{"compound": "V3NiO8", "space_group": "P1", "method": "r2SCAN+U", "effective valence band density of states (300 K) [cm^-3]": 2.3e+20, "valence-band separation E_v1 − E_v2 within the VBM spin channel [eV]": 0.16, "energy offset to the valence-band maximum of the other spin channel [eV]": 0.72}
{"compound": "BaVP2O8", "space_group": "P-1", "method": "r2SCAN+U", "effective valence band density of states (300 K) [cm^-3]": 2.5e+20, "valence-band separation E_v1 − E_v2 within the VBM spin channel [eV]": 1.00, "energy offset to the valence-band maximum of the other spin channel [eV]": 1.07}